{"compound": "Cu2.667Ag0.333AsS4", "space_group": "Pmn21, no. 31", "system": "statistically disordered mixed crystal", "method": "HSE06 hybrid DFT", "calculated band gap bowing parameter [eV]": 0.62}